orthorhombic HfTi₂GeO₈ (space group Cmm2, orthorhombic) by r2SCAN+D3(BJ) -> volume of the unit cell (24 atoms) 254.3 Å³